Simulation summary

Task: estimate the r2SCAN+U result for hodgkinsonite (Zn<sub>2</sub>MnSiO<sub>6</sub>H<sub>2</sub>).
Answer: electrons per atom (filled shells, Si 3p) 0.9, band centre from the valence band top (filled shells, Si 3p) -6.20 eV, electrons per atom (filled shells, O 2p) 5.2 and band centre from the valence band top (filled shells, O 2p) -4.66 eV

Task: estimate the r2SCAN+rVV10 result for AgHg2Br6 in C2/c.
Answer: electrons per atom (filled shells, Ag 4d) 9.6, band centre from the valence band top (filled shells, Ag 4d) -3.61 eV, electrons per atom (filled shells, Hg 5d) 9.9, band centre from the valence band top (filled shells, Hg 5d) -6.09 eV, electrons per atom (filled shells, Br 4p) 5.4 and band centre from the valence band top (filled shells, Br 4p) -1.99 eV

Task: estimate the r2SCAN+rVV10 result for Cs3Pm2BiS6 in C2/m.
Answer: electrons per atom (filled shells, Cs 5p) 6.0, band centre from the valence band top (filled shells, Cs 5p) -7.96 eV, electrons per atom (filled shells, Pm 5d) 1.8, electrons per atom (filled shells, Bi 6s) 2.0, band centre from the valence band top (filled shells, Bi 6s) -9.40 eV and electrons per atom (filled shells, Bi 6p) 2.1

Task: estimate the r²SCAN result for NiMgSrH<sub>4</sub> in P2<sub>1</sub>3.
Answer: electrons per atom (filled shells, Ni 3d) 9.1, band centre from the valence band top (filled shells, Ni 3d) -1.24 eV, electrons per atom (filled shells, H 1s) 1.5 and band centre from the valence band top (filled shells, H 1s) -4.68 eV

Q: What does r²SCAN give for AlZn<sub>6</sub> in P4/nbm?
A: The electrons per atom (filled shells, Zn 3d) is 10, the band centre from the Fermi level (filled shells, Zn 3d) is -7.90 eV, the electrons per atom (filled shells, Al 3p) is 2.8 and the band centre from the Fermi level (filled shells, Al 3p) is -3.91 eV.

Q: What does r²SCAN give for IrHg<sub>3</sub>K<sub>2</sub>O<sub>6</sub> in C2/m?
A: The electrons per atom (filled shells, O 2p) is 5.0 and the band centre from the Fermi level (filled shells, O 2p) is -3.56 eV.

Q: What does r²SCAN give for Ca6Au5P in Immm?
A: The electrons per atom (filled shells, Au 5d) is 9.9, the band centre from the Fermi level (filled shells, Au 5d) is -4.73 eV, the electrons per atom (filled shells, P 3p) is 4.9 and the band centre from the Fermi level (filled shells, P 3p) is -2.38 eV.

Task: estimate the r2SCAN+rVV10 result for AuK<sub>2</sub>As in Cmcm.
Answer: electrons per atom (filled shells, As 4p) 4.4 and band centre from the valence band top (filled shells, As 4p) -1.60 eV

Task: estimate the r²SCAN result for SnFe<sub>7</sub>N<sub>2</sub> in P4/mmm.
Answer: electrons per atom (filled shells, Fe 3d) 6.7, band centre from the Fermi level (filled shells, Fe 3d) -2.95 eV, electrons per atom (filled shells, Sn 5s) 1.6, band centre from the Fermi level (filled shells, Sn 5s) -8.48 eV, electrons per atom (filled shells, Sn 5p) 3.1 and band centre from the Fermi level (filled shells, Sn 5p) -4.36 eV

Q: What does r2SCAN+U+rVV10 give for Cs2RbFeCl6 in Fm-3m?
A: The electrons per atom (filled shells, Cl 3p) is 5.7 and the band centre from the valence band top (filled shells, Cl 3p) is -1.11 eV.

Task: estimate the r²SCAN result for PdK<sub>2</sub>H<sub>4</sub> in I4/mmm.
Answer: electrons per atom (filled shells, K 3p) 6.0, band centre from the valence band top (filled shells, K 3p) -12.60 eV, electrons per atom (filled shells, Pd 4d) 9.3, band centre from the valence band top (filled shells, Pd 4d) -1.16 eV, electrons per atom (filled shells, H 1s) 1.3 and band centre from the valence band top (filled shells, H 1s) -1.73 eV

Q: What does r2SCAN+U give for NpInBaBr<sub>6</sub> in P-31c?
A: The electrons per atom (filled shells, Np 5f) is 4.2, the band centre from the valence band top (filled shells, Np 5f) is -0.38 eV, the electrons per atom (filled shells, Br 4p) is 5.5 and the band centre from the valence band top (filled shells, Br 4p) is -2.39 eV.

Q: What does r2SCAN+U give for Gd4Mo4O11 in Pbam?
A: The electrons per atom (filled shells, Gd 5d) is 1.2, the band centre from the valence band top (filled shells, Gd 5d) is -3.68 eV, the electrons per atom (filled shells, Gd 4f) is 7.1, the band centre from the valence band top (filled shells, Gd 4f) is -3.46 eV, the electrons per atom (filled shells, Mo 4d) is 4.3 and the band centre from the valence band top (filled shells, Mo 4d) is -3.21 eV.

Q: What does r²SCAN give for NbTi<sub>2</sub>Ge in P4/mmm?
A: The electrons per atom (filled shells, Ge 4p) is 3.1 and the band centre from the Fermi level (filled shells, Ge 4p) is -3.00 eV.

Q: What does r²SCAN give for PtCoY<sub>2</sub> in Pmc2<sub>1</sub>?
A: The electrons per atom (filled shells, Y 4d) is 2.0, the band centre from the Fermi level (filled shells, Y 4d) is -2.20 eV, the electrons per atom (filled shells, Co 3d) is 7.8, the band centre from the Fermi level (filled shells, Co 3d) is -2.04 eV, the electrons per atom (filled shells, Pt 5d) is 9.0 and the band centre from the Fermi level (filled shells, Pt 5d) is -3.78 eV.

Task: estimate the r²SCAN result for L21 VCo<sub>2</sub>Si.
Answer: electrons per atom (filled shells, Co 3d) 7.9, band centre from the Fermi level (filled shells, Co 3d) -2.91 eV, electrons per atom (filled shells, V 3d) 4.0, band centre from the Fermi level (filled shells, V 3d) -2.75 eV, electrons per atom (filled shells, Si 3p) 3.2 and band centre from the Fermi level (filled shells, Si 3p) -5.10 eV

Q: What does r²SCAN give for AlNiLu in P-62m?
A: The electrons per atom (filled shells, Lu 5d) is 2.3, the band centre from the Fermi level (filled shells, Lu 5d) is -2.44 eV, the electrons per atom (filled shells, Lu 4f) is 14, the band centre from the Fermi level (filled shells, Lu 4f) is -4.48 eV, the electrons per atom (filled shells, Ni 3d) is 8.9 and the band centre from the Fermi level (filled shells, Ni 3d) is -2.02 eV.

Task: estimate the r²SCAN result for PdScGe in Pnma.
Answer: electrons per atom (filled shells, Ge 4p) 3.2 and band centre from the Fermi level (filled shells, Ge 4p) -3.02 eV

Task: estimate the r²SCAN result for IrRhRuTa in Pmmm.
Answer: electrons per atom (filled shells, Ir 5d) 7.8 and band centre from the Fermi level (filled shells, Ir 5d) -3.34 eV

Task: estimate the r²SCAN result for SnAg<sub>2</sub>Sc in Pmmn.
Answer: electrons per atom (filled shells, Sn 5p) 3.4 and band centre from the Fermi level (filled shells, Sn 5p) -2.93 eV

Task: estimate the r²SCAN result for MnMgCu<sub>2</sub>S<sub>4</sub> in I-42m.
Answer: electrons per atom (filled shells, Cu 3d) 9.6, band centre from the Fermi level (filled shells, Cu 3d) -2.35 eV, electrons per atom (filled shells, Mn 3d) 5.3, band centre from the Fermi level (filled shells, Mn 3d) -2.89 eV, electrons per atom (filled shells, S 3p) 5.0 and band centre from the Fermi level (filled shells, S 3p) -3.33 eV

Task: estimate the r²SCAN result for BaMgCu2 in R-3m.
Answer: electrons per atom (filled shells, Ba 5p) 6.0, band centre from the Fermi level (filled shells, Ba 5p) -14.17 eV, electrons per atom (filled shells, Cu 3d) 9.9 and band centre from the Fermi level (filled shells, Cu 3d) -3.00 eV

Q: What does r²SCAN give for PdBiSe in P2<sub>1</sub>3?
A: The electrons per atom (filled shells, Bi 6s) is 1.8, the band centre from the Fermi level (filled shells, Bi 6s) is -10.97 eV, the electrons per atom (filled shells, Bi 6p) is 2.8, the band centre from the Fermi level (filled shells, Bi 6p) is -3.36 eV, the electrons per atom (filled shells, Pd 4d) is 9.2 and the band centre from the Fermi level (filled shells, Pd 4d) is -3.24 eV.

Q: What does r²SCAN give for Fe<sub>2</sub>MoV<sub>3</sub> in P4/mmm?
A: The electrons per atom (filled shells, V 3d) is 3.9, the band centre from the Fermi level (filled shells, V 3d) is -2.10 eV, the electrons per atom (filled shells, Mo 4d) is 5.4, the band centre from the Fermi level (filled shells, Mo 4d) is -2.47 eV, the electrons per atom (filled shells, Fe 3d) is 6.7 and the band centre from the Fermi level (filled shells, Fe 3d) is -2.96 eV.